First-principles data

Compound, Symmetry, Theory, Result
Pd4Cu3Sn2, C2/m, PET-OMat-S (machine-learned potential), unit cell volume (Z = 2) 277.1 Å³
B33 ZrPt, -, revPBE, unit cell volume (Z = 4) 156.9 Å³
Ta7Fe, I4/mmm, DFT-r2SCAN, unit-cell volume (Z = 2) 272.0 Å³; volume per atom 17.00 Å³
SrZrNi₄P₄, "C2/m, No. 12", PET-OMat-S (machine-learned potential), volume of the conventional unit cell 282.7 Å³; number of atoms in the cell 20
Mn₃Ni₂Be₂₀Al₅, "C2, No. 5", DFT-PBEsol, unit-cell volume 537.6 Å³; number of formula units Z 2; volume per atom 8.960 Å³
Sc₅Ni₃C₆, "Pmm2, No. 25", DFT-r2SCAN, volume of the unit cell 169.8 Å³; number of formula units Z 1; volume per atom 12.13 Å³
NbAs₂S₂, "P3m1, No. 156", r²SCAN+D3, unit-cell volume (Z = 1) 102.6 Å³
Zr₃Ir₂CuAl₃, "P6̄2m, No. 189", DFT-r2SCAN, cell volume V 153.8 Å³; number of formula units Z 1; volume per atom 17.09 Å³
ZnSb₂Se, "R3m, No. 160", DFT-HSE06, unit cell volume (hexagonal axes) 358.2 Å³; number of formula units Z 3
TaNb, "Cmmm, No. 65", DFT-PBEsol, unit cell volume 70.39 Å³; number of formula units Z 2
SbNbAs₂Cl₂, "P3m1, No. 156", PBE+D3(BJ), cell volume V (Z = 1) 135.1 Å³; volume per atom 22.52 Å³
Rb₂CrVF₆, "I4/mmm, No. 139", r²SCAN+U, unit cell volume 300.0 Å³; number of atoms in the cell 20; volume per atom 15.00 Å³
Ba₃FeBi₂O₉, "P3̄m1, No. 164", DFT-HSE06, unit cell volume 221.7 Å³; number of atoms in the cell 15
LiAg₂₄Sr₇F₄₈, "Cmm2, No. 35", DFT-r2SCAN, cell volume V (Z = 2) 2667 Å³
Mo (molybdenum), -, DFT-PBE, unit cell volume 31.52 Å³; number of atoms in the cell 2; volume per atom 15.76 Å³
Sc4Pt3Si2, P-62m, DFT-r2SCAN, volume of the conventional unit cell 156.5 Å³; number of atoms in the cell 9